GaInIr [Pnma] by DFT-r2SCAN → interband ε2 (3 eV) 14, interband ε2 (5 eV) 11
P4/mmm Ba$_2$Nb$_5$O$_9$(001)/I$\bar{4}$ ZnGa$_2$Te$_4$(100) interface by r2SCAN+rVV10 with HSE06 band edges (remark: this method failed a lab check: a barrier's change between two metals on one substrate) → electron barrier 1.53 eV, hole barrier 0.0111 eV
I4/mmm K$_2$MgH$_4$(001)/C2/c SrGa$_4$O$_7$(110) stack by r2SCAN+rVV10 → work of separation 1.09 J/m², shortest distance across 1.60 Å, interface dipole -1.97 eV
zircon-type ScPO4 [I41/amd], electrons by HSE06 + SOC → Seebeck coefficient at 900 K (doping 1e+18 per cm³) -873 μV/K, Seebeck coefficient at 900 K (doping 1e+19 per cm³) -675 μV/K, Seebeck coefficient at 900 K (doping 1e+20 per cm³) -476 μV/K, Seebeck coefficient at 900 K (doping 1e+21 per cm³) -276 μV/K
RePbO$_4$Cl [Pmn2$_1$] by DFT-r2SCAN → electrons per atom (filled shells, O 2p) 4.7, band centre from the valence band top (filled shells, O 2p) -2.63 eV, electrons per atom (filled shells, Cl 3p) 5.5, band centre from the valence band top (filled shells, Cl 3p) -0.96 eV
SnCuCa$_2$ [P4/mmm] by DFT-r2SCAN → absorption of a small sphere in water (400 to 700 nm) 29 μm²/μm³, absorption of a small sphere in water (700 to 1350 nm) 3.6 μm²/μm³
CdMgSe$_2$ [P3m1], T/K = 300 by r2SCAN+rVV10 → cubic forces at classical thermal displacements percent of harmonic 24, four phonon percent of heat carrying phonons scattering 22, tunnelling percent of conductivity 1
C10H22Cl4N2Pd [P21/c] by r2SCAN+rVV10 → electrons per atom (filled shells, N 2p) 3.6, band centre from the valence band top (filled shells, N 2p) -7.78 eV, electrons per atom (filled shells, H 1s) 0.7, band centre from the valence band top (filled shells, H 1s) -5.67 eV, electrons per atom (filled shells, Pd 4d) 8.8, band centre from the valence band top (filled shells, Pd 4d) -1.30 eV
TaNbO4 [P21], (10-1) surface by DFT-r2SCAN (remark: may be polar) → surface energy 1.45 J/m²
ZnCu$_2$SiSe$_3$S [Cm] by DFT-r2SCAN (remark: signs depend on the cell's orientation) → Pockels coefficient (r53) 0.12 pm/V, Pockels coefficient (r31) 0.10 pm/V, Pockels coefficient (r62) 0.08 pm/V, Pockels coefficient (r21) 0.05 pm/V
SbPS$_4$ [P$\bar{1}$], substitutional Te on the Sb site (TeSb), on the 2i (0.14, 0.98, 0.34) site by r2SCAN+rVV10 with HSE06 band edges → zero phonon line (electron capture at charge 0) 1.41 eV, relaxation energy (electron capture at charge 0) 0.71 eV, mean phonon energy (electron capture at charge 0) 29 meV, lower bound on the Huang Rhys factor (electron capture at charge 0) 24.9, classical barrier to nonradiative capture (electron capture at charge 0) 0.17 eV, emission peak if radiative (electron capture at charge 0) 0.70 eV
α-quartz SiO$_2$ by DFT-r2SCAN → rms displacement along one axis (O, 0 K) 5.9 pm, rms displacement along one axis (O, 300 K) 10.0 pm, rms displacement along one axis (Si, 0 K) 4.2 pm, rms displacement along one axis (Si, 300 K) 7.1 pm
AuGdO$_3$ [Pbcm] by DFT-r2SCAN → nearest neighbours (Au–O) 1.98 Å, nearest neighbours (Gd–O) 2.32 Å
PtCo$_2$Mn [P4/mmm] by HISS → lowest optical phonon at the zone centre (negative if imaginary) 152.1 cm⁻¹
Li$_4$NH [I4$_1$/a] by DFT-HSE06 → calculated least direct gap 3.44 eV, density 1.25 g/cm³, energy above competing phases -4 meV/atom
InSc$_3$N$_4$ [I4/mmm], uniaxially strained by +2% along [001], zero transverse strain by DFT-PBEsol → energy relative to the unstrained cell 4.568 meV/atom, uniaxial stress, positive in tension 6.396 GPa